DFT results

We ran WC on AgVS2 in P6_3/mmc and found that its spectral reflectance at 589 nm is 44.34 %, its index of refraction at 589 nm is 2.478, its imaginary refractive index (589 nm) is 2.390, its index of refraction at 193 nm is 1.144 and its imaginary refractive index (193 nm) is 1.782. When Pt2CuIn4 in R-3m is calculated with r2SCAN, the average Bader charge of Pt is -1.22 e, the average Bader charge of Cu is -0.11 e and the average Bader charge of In is 0.64 e. We ran r2SCAN on CuMg2(AsO4)2 in P-1 and found that its atomic volume is 11.9 Å³/atom. We ran r2SCAN+rVV10 on CaSb3 in P-1 and found that its elastic constant C11 is 81.0 GPa, its elastic constant C12 is 15.6 GPa, its elastic constant C13 is 16.6 GPa, its elastic constant C22 is 85.8 GPa, its elastic constant C23 is 15.4 GPa and its elastic constant C33 is 75.5 GPa. We ran mBEEF on Cs2AgBiCl6 double perovskite in Fm-3m ((001) in-plane biaxial strain of -2.4%) and found that its computed E_g^dir is 3.126 eV. We ran r2SCAN on α-SrTa2O6 and found that its absolute value of the nuclear quadrupole coupling constant of tantalum is 828 MHz and its max. NQR freq. (Ta) is 172 MHz. When Cs4Hg3Cl10 in I4/mmm is calculated with r2SCAN+rVV10 shifted to the HSE06 gap, the computed E_onset − E_g is 1.46 eV, the direct absorption onset at α = 10 μm⁻¹ is 3.73 eV, the direct contribution to the absorption coefficient at 589 nm is 0.00 per μm and the maximum theoretical PV efficiency for a 0.5-micrometer-thick absorber (direct absorption only) is 3.9 %. When Nb2V4Co3N3 in C2/c is calculated with r2SCAN, the shortest V–N bond length is 1.94 Å, the shortest Nb–N bond length is 2.25 Å and the distance between nearest cobalt atoms is 2.49 Å. We ran PET-MAD-S 1.6 (machine-learned potential) on ordered Sn0.5Si0.5P in I-42d and found that its elastic tensor component C11 is 103.3 GPa, its elastic tensor component C12 is 55.69 GPa, its elastic tensor component C13 is 31.71 GPa, its elastic tensor component C33 is 49.89 GPa and its elastic tensor component C44 is 21.34 GPa. We ran r2SCAN on Ti3Ru2Zn in P4/mmm and found that its atomic volume is 14.7 Å³/atom. When Ca5Sb3F in I4/mcm is calculated with HSE06, the computed E_g is 1.00 eV. We ran PET-OMAD-S (machine-learned potential) on Cu3Au2Sn in C2/m ((010) in-plane biaxial strain of -3%) and found that its lowest ω_opt(Γ) (< 0 if imaginary) is 67.95 cm^-1.